DFT results

r2SCAN meta-GGA predicts that Pb2Ga(SeO3)2BrF2 in P21, #4 has an energy above hull of 0.0 meV/atom, a cohesive energy of 3.92 eV/atom, a density of 6.26 g/cm³ and a formation energy with spin-orbit coupling of -1.460 eV/atom.